Crystal  Symmetry  Method  Bulk modulus B [GPa]
Be2Si2C3  P42/nmc  DFT (r2SCAN)  209
Cu4Si  I4/m  DFT-PBEsol  169